First-principles data

We ran HSE on columbite-type MgV2O6 (Pbcn) and found that its unit cell volume (Z = 4) is 361.1 Å³ and its volume per atom is 10.03 Å³. We ran r²SCAN on trigonal Pb5SnTe6 (P-31m) and found that its unit cell volume (12 atoms) is 420.8 Å³. We ran TM on rhombohedral TaScP2 (R-3m) and found that its unit cell volume (hexagonal axes) is 201.7 Å³ and its number of atoms in the cell is 12. When MnPd3 (I4/mmm) is calculated with r²SCAN, the unit cell volume is 119.4 Å³ and the number of atoms in the cell is 8. When tetragonal Ti2LaNaO6 (P4/mmm) is calculated with GGA-PBE, the unit cell volume is 119.5 Å³ and the number of atoms in the cell is 10. When 1T-SiTe2 is calculated with optB86b-vdW, the unit cell volume is 82.86 Å³ and the number of formula units Z is 1. When trigonal CdZn3At8 (P-3m1) is calculated with PET-MAD-S 1.6+D3(BJ) (machine-learned potential), the unit cell volume is 412.7 Å³, the number of formula units Z is 1 and the volume per atom is 34.39 Å³. When rhombohedral In5PAs2Sb2 (R3m) is calculated with LDA, the unit-cell volume (hexagonal axes) is 880.3 Å³, the number of formula units Z is 3 and the volume per atom is 29.34 Å³. When SrCaSn2O6 (Imm2) is calculated with SevenNet-l3i5 (machine-learned potential), the unit cell volume (20 atoms) is 268.1 Å³. When TiHf2TaO8 (C222) is calculated with GGA-PBEsol (remark: not the ground state), the volume of the conventional unit cell is 314.7 Å³, the number of formula units Z is 2 and the volume per atom is 13.11 Å³. We ran GGA-PBE on tetragonal BaO2 and found that its unit-cell volume is 103.3 Å³, its number of atoms in the cell is 6 and its volume per atom is 17.22 Å³. We ran r²SCAN+rVV10 on triclinic C6H24F2N12O10P2 (P1) and found that its cell volume is 492.2 Å³ and its number of formula units Z is 1. We ran SevenNet-0 (machine-learned potential) on Zr3Rh2Cu (P4/mmm) and found that its cell volume (Z = 1) is 107.9 Å³. When Cs2O (P42/mnm) is calculated with r²SCAN, the volume of the conventional unit cell is 211.6 Å³, the number of atoms in the cell is 6 and the volume per atom is 35.26 Å³. When FeNbO4 (I-4m2) is calculated with r²SCAN+rVV10, the unit cell volume is 146.3 Å³ and the number of atoms in the cell is 12. We ran rigid-ion Morse (force field) on monoclinic TiLi2O3 (C2/c) and found that its unit cell volume is 213.8 Å³, its number of atoms in the cell is 24 and its volume per atom is 8.908 Å³. We ran PET-OMat-S (machine-learned potential) on rhombohedral CuCoSi4 (R-3m) and found that its unit cell volume (hexagonal axes) is 245.8 Å³ and its number of formula units Z is 3. When orthorhombic Pt3Sc2Sr (Pnma) is calculated with r²SCAN, the unit cell volume is 497.3 Å³ and the number of atoms in the cell is 24. When tetragonal SnAl2SrO6 (I-42m) is calculated with SCAN, the unit cell volume is 205.1 Å³, the number of formula units Z is 2 and the volume per atom is 10.26 Å³. We ran GGA-PBEsol on trigonal CSi3 (P3m1) and found that its cell volume V (4 atoms) is 58.02 Å³ and its volume per atom is 14.50 Å³. When monoclinic Cu2I4BrCl (Pm) is calculated with r²SCAN, the unit-cell volume is 253.5 Å³, the number of formula units Z is 1 and the volume per atom is 31.68 Å³. When tetragonal Al2NiCo (P4/mmm) is calculated with r²SCAN+rVV10, the cell volume is 45.74 Å³ and the number of atoms in the cell is 4. When monoclinic Ga2InAsSb2 (Cm) is calculated with GGA-PBEsol, the volume of the conventional unit cell (12 atoms) is 340.1 Å³. When tetragonal SnPbO2Se (I4mm) is calculated with GGA-PBE, the unit cell volume is 189.8 Å³ and the number of formula units Z is 2.